DFT results

Crystal, Space group, Case, Theory, Remark, Result
Ru2SbAs3, Pm, -, r2SCAN shifted to the HSE06 gap, -, calculated onset above band gap 0.60 eV; onset of direct absorption at 10 per μm 1.58 eV; direct absorption at 589 nm 24 per μm; efficiency of an ideal solar cell 0.5 μm thick by direct absorption 12.8 %
pyrochlore-type O7Sc2Si2, -, vanadium at the Si position, "the study of a defect (r2SCAN, along one configuration coordinate)", -, "width of the defect's emission band at half its height, at 300 K 0.71 eV; defect's Huang-Rhys factor 11.0"
MnO9Ra3Ta2, "P-3m1, no. 164", -, r2SCAN with spin–orbit coupling, -, "orbital moments (spins along a, Mn) 0.003 μB"
Na2NpS6Sc2, "C2/m, no. 12", -, r2SCAN, -, mean Bader charge (Na) 0.87 e; mean Bader charge (Sc) 1.88 e; mean Bader charge (Np) 2.04 e; mean Bader charge (S) -1.26 e
As3Cd2I, "C2/c, no. 15", -, r2SCAN+rVV10, -, elastic constant (C11) 81.9 GPa; elastic constant (C12) 40.9 GPa; elastic constant (C13) 23.9 GPa; elastic constant (C22) 77.3 GPa; elastic constant (C23) 27.0 GPa; elastic constant (C33) 70.6 GPa
Sc5AlN6, Pmmm, -, r2SCAN, -, lowest optical phonon at the zone centre (negative if imaginary) -95.85 cm⁻¹
Sc2SnZn16, "R3m, no. 160", -, r2SCAN, -, unscreened plasma energy of free electrons 4.24 eV; least unscreened plasma energy over polarisations 3.95 eV; lowest plasmon 12.87 eV; sunlight absorbed by an opaque piece 35 %; daylight through a 10 nm film 11 %; width of hyperbolic range 0.00 eV
AgCrO4, "P21/c, no. 14", -, r2SCAN shifted to the HSE06 gap, -, refractive index at long wavelengths 2.69; electronic permittivity 7.26; refractive index at 589 nm 2.78; birefringence at long wavelengths 0.821; birefringence at 589 nm 0.989; onset of direct absorption at 1 per μm 1.70 eV
CsO6SbTe, "Imma, no. 74", -, r2SCAN shifted to the HSE06 gap, -, refractive index at 589 nm (along a) 1.90; refractive index at 589 nm (along b) 1.89; refractive index at 589 nm (along c) 1.89
Cl6InNaPb, "P-31c, no. 163", -, r2SCAN+rVV10, -, electron effective mass 0.89 electron masses
AlCoOsTi, "F-43m, no. 216", -, r2SCAN, -, energy above hull 19 meV/atom; cohesive energy 5.93 eV/atom; density 10.24 g/cm³; formation energy with spin-orbit coupling -0.642 eV/atom
LaAcNi2Sb2, P-3m1, -, r2SCAN, -, interband ε2 (3 eV) 10; interband ε2 (5 eV) 12
AgPtSr2, "P4/mmm, no. 123", -, r2SCAN, -, plasma frequency 4.98 eV; rms Fermi velocity 7.01 ×10⁵ m/s; resistivity times mean free path 15.4 ×10⁻¹⁶ Ω m²; lowest plasma frequency 4.95 eV; highest plasma frequency 4.99 eV; resistivity times mean free path along best axis 15.2 ×10⁻¹⁶ Ω m²
Ac2H4Se, "R-3m, no. 166", -, r2SCAN, -, hole mass (in the ab plane) 0.49 m_e; hole mass (along c) 7.2 m_e
"hexagonal Hf (0001) deposited on cubic C (110), lattice match 4", -, -, r2SCAN+rVV10 with HSE06 band edges, this method failed a lab check: a barrier's change between two metals on one substrate, electron barrier 4.45 eV; hole barrier 0.855 eV
CN2Sr, "Pnnm, no. 58", -, r2SCAN, -, magnetic moment 0.00 μB per atom
Ta5Ru3, P4/mmm, -, MACE-MPA-0 (machine-learned potential), -, volume 16.4 Å³ per atom
Cd4MgTe5, "I-4m2, no. 119", "Cd_i, under the most favorable growth conditions for the defect", r2SCAN+rVV10 with HSE06 band edges, further charges may be stable, formation energy with Fermi level in mid gap 1.19 eV
B2BaSe4, "Cccm, no. 66", H_i, r2SCAN+rVV10 with HSE06 band edges, -, unpaired electrons (charge +1) 0.00; unpaired electrons (charge 0) 1; unpaired electrons (charge -1) 0.00
Mn6ScSn6, "P6/mmm, no. 191", dilute limit of Zn doping, r2SCAN, it replaces Sn; with a chemical potential of -0.03 eV for the replaced atom, heat of solution from its element 0.21 eV
TmPdSn, P-62m, -, r2SCAN, -, resistivity at 300 K (a) 53 μΩ cm; resistivity at 300 K (c) 24 μΩ cm
NiSiO3, R-3, "-2.25% uniaxial strain along [0001], other dimensions held", MACE-MPA-0 (machine-learned potential), -, "energy relative to the unstrained cell 5.447 meV/atom; uniaxial stress, positive in tension -8.745 GPa"
C2/c Ta2O5(100) on Cmc21 Si2N2O(100), -, -, r2SCAN+rVV10, -, shortest distance across 1.67 Å
Li3O4Ta, "P2/c, no. 13", n-type carriers, r2SCAN with spin–orbit coupling, -, Seebeck coefficient at 900 K (doping 1e+18 per cm³) -814 μV/K; Seebeck coefficient at 900 K (doping 1e+19 per cm³) -616 μV/K; Seebeck coefficient at 900 K (doping 1e+20 per cm³) -417 μV/K; Seebeck coefficient at 900 K (doping 1e+21 per cm³) -219 μV/K
NbPtSi2, P4/nmm, -, SOGGA, -, calculated band gap 0.00 eV
C14H15NO4, "C2/c, no. 15", -, HSE06, -, calculated band gap 4.36 eV
BiF8Sb, "P21/m, no. 11", n-type carriers, r2SCAN with spin–orbit coupling, -, Seebeck coefficient at 300 K (doping 1e+18 per cm³) -492 μV/K; Seebeck coefficient at 300 K (doping 1e+19 per cm³) -297 μV/K; Seebeck coefficient at 300 K (doping 1e+20 per cm³) -124 μV/K; Seebeck coefficient at 300 K (doping 1e+21 per cm³) -36 μV/K
GaSe (0001) (P63/mmc) on top of rhombohedral Ba3W2O9 (11-23), -, -, r2SCAN+rVV10, -, work of separation 0.233 J/m²; shortest distance across 2.93 Å; interface dipole -0.0449 eV
La3RhSn5, P-62m, -, r2SCAN, -, states at Fermi level with spin-orbit coupling 0.74 per eV per atom
Ni3ScTi2, "P4/mmm, no. 123", -, r2SCAN, -, volume 14.2 Å³ per atom
AlGa3Mg2O8, "R3m, no. 160", (0001) in-plane biaxial strain of -0.75%, PBEsol, -, lowest optical phonon at the zone centre (negative if imaginary) 120.2 cm⁻¹; mean lattice thermal conductivity at 300 K 17.26 W/(m K); lattice thermal conductivity across the c axis at 300 K 17.32 W/(m K); lattice thermal conductivity along the c axis at 300 K 17.13 W/(m K); mean lattice thermal conductivity at 300 K with a single isotope of each element 17.40 W/(m K)
NdOs3IrSb12, R-3, -, HSE06, 4f levels left out, calculated band gap 0.41 eV